First-principles data

We ran SCAN+rVV10 on LaScO2Te (space group I4mm) and found that its conventional cell volume is 190.7 Å³ and its number of atoms in the cell is 10.